First-principles data

Task: estimate the an optimally tuned hybrid (PBE-based, with a spin-orbit correction) result for monoclinic MgCdS$_{4}$C$_{4}$N$_{4}$ (P2$_{1}$, #4).
Answer: theoretical smallest vertical gap minus fundamental gap at the optimally tuned hybrid level 0.00 eV

Q: What does an optimally tuned hybrid (PBE-based) give for rhombohedral BeK$_{4}$P$_{2}$ (R$\bar{3}$m, #166)?
A: The theoretical smallest vertical gap minus fundamental gap at the optimally tuned hybrid level is 0.04 eV, the SR exact-exchange weight from optimal tuning is 28.9 % and the position variance ⟨r²⟩ − ⟨r⟩² of the tuning Wannier function is 3.03 Å².